DFT-PBE predicts that Ga3Al2AsSb4 in Imm2 has a volume of the conventional unit cell of 579.2 Å³, a number of formula units Z of 2 and a volume per atom of 28.96 Å³. DFT-PBEsol gives Cd5ZnS2Se4 in P31m a volume of the conventional unit cell of 312.4 Å³, a number of atoms in the cell of 12 and a volume per atom of 26.03 Å³. SevenNet-0 (machine-learned potential) gives Sr2NiTeO6 in P4/mbm a volume of the conventional unit cell of 262.0 Å³ and a number of atoms in the cell of 20. r²SCAN+rVV10 predicts that KTl2BS3 in P21/m has a volume of the conventional unit cell of 346.1 Å³ and a number of atoms in the cell of 14. DFT-PBEsol predicts that B7NSb6 in I-4m2, tetragonal has a volume of the conventional unit cell of 447.2 Å³ and a number of atoms in the cell of 28. revTPSS predicts that TiRuFe2 in P4/mmm (remark: not the ground state; doubtful) has a volume of the conventional unit cell of 51.81 Å³ and a number of atoms in the cell of 4. PET-OMat-S (machine-learned potential) gives PtNi2B in Cmcm, orthorhombic a volume of the conventional unit cell of 171.1 Å³ and a number of atoms in the cell of 16. DFT (LDA) predicts that Cd2HgZn5S8 in Pm, monoclinic has a volume of the conventional unit cell (16 atoms) of 330.2 Å³. DFT-PBEsol predicts that SrCuGe in P63/mmc, hexagonal has a volume of the conventional unit cell (Z = 2) of 136.6 Å³. DFT (r2SCAN) gives LaYCd2 in Fm-3m a volume of the conventional unit cell of 455.1 Å³, a number of formula units Z of 4 and a volume per atom of 28.44 Å³. r²SCAN+rVV10 predicts that KNa2YBr6 in R3, rhombohedral has a volume of the conventional unit cell (hexagonal axes) of 964.5 Å³ and a number of formula units Z of 3. DFT-PBEsol predicts that Ba2TaSnO6 in P4/mmm, tetragonal has a volume of the conventional unit cell of 145.1 Å³ and a number of atoms in the cell of 10.